orthorhombic HgLi2SI2 (space group Cmc21) by r2SCAN+rVV10 → calculated direct band gap with SOC 3.17 eV
monoclinic Ir4Sr7O15 (space group P21) by r²SCAN → calculated direct band gap with SOC 0.43 eV